| Compound | Space group | Method | Result |
|---|---|---|---|
| Sn3GeO8 | C2/m | CHGNet 0.3.0+D3(BJ) (machine-learned potential) | volume of the unit cell 279.7 Å³; number of formula units Z 2 |
| cubic lead fluoride | - | GGA-PBE | volume of the unit cell (Z = 4) 215.3 Å³ |
| KBaSb | P63/mmc | r2SCAN+rVV10 | volume of the unit cell (Z = 2) 229.5 Å³; volume per atom 38.25 Å³ |
| CaAuGaO4 | P212121 | r²SCAN | volume of the unit cell 372.7 Å³; number of atoms in the cell 28 |
| RbAgH2 | I-42d | r²SCAN | volume of the unit cell 279.5 Å³; number of atoms in the cell 16 |
| Rb4LiNp3O12 | Im-3m | r²SCAN | volume of the unit cell 638.4 Å³; number of atoms in the cell 40; volume per atom 15.96 Å³ |
| Mg3Pt4Zn | Fmmm | MACE-MPA-0 (machine-learned potential) | volume of the unit cell 495.7 Å³; number of formula units Z 4 |
| LiAgAl2Te4 | I-42m | r²SCAN | volume of the unit cell (Z = 2) 482.8 Å³; volume per atom 30.17 Å³ |
| LiTcRu2Rh2 | P-6m2 | r²SCAN | volume of the unit cell (6 atoms) 81.90 Å³ |
| Ce3EuErN5 | R-3m | r²SCAN | volume of the unit cell (hexagonal axes) 952.8 Å³; number of formula units Z 6; volume per atom 15.88 Å³ |
| GdRhH3 | Pm-3m | r²SCAN | volume of the unit cell (Z = 1) 49.55 Å³; volume per atom 9.910 Å³ |
| TaMo4 | I4/mmm | r²SCAN | volume of the unit cell (10 atoms) 160.7 Å³ |
| LiCaF3 | Cmcm | GGA-PBE | volume of the unit cell 264.7 Å³; number of formula units Z 4 |
| Sr2AgGa3 | Pmm2 | PET-OMAD-S (machine-learned potential) | volume of the unit cell 152.4 Å³; number of atoms in the cell 6 |
| KBaHgBi | F-43m | r2SCAN+rVV10 | volume of the unit cell 577.8 Å³; number of atoms in the cell 16 |
| Ga4SnBi2Se | I-42m | GGA-PBEsol | volume of the unit cell (16 atoms) 466.1 Å³ |
| CaGaSn | P63/mmc | r²SCAN | volume of the unit cell (Z = 4) 307.4 Å³ |
| MgZnSi | F-43m | AM05 | volume of the unit cell (Z = 4) 210.5 Å³; volume per atom 17.54 Å³ |
| Na2Ba2(CO3)3 | Amm2 | r²SCAN | volume of the unit cell 490.9 Å³; number of formula units Z 2 |
| NiPdBe | P4/nmm | r2SCAN+rVV10 | volume of the unit cell (Z = 2) 64.50 Å³; volume per atom 10.75 Å³ |
| NiAuSn | F-43m | SevenNet-0 (machine-learned potential) | volume of the unit cell 238.6 Å³; number of formula units Z 4 |
| ErHPo | P-6m2 | r²SCAN | volume of the unit cell (3 atoms) 60.33 Å³ |
| V2MoO7 | P-1 | r2SCAN+U | volume of the unit cell (Z = 3) 369.9 Å³ |
| Mg2Zn(CN2)3 | R-3c | r²SCAN | volume of the unit cell (hexagonal axes) 774.7 Å³; number of formula units Z 6; volume per atom 10.76 Å³ |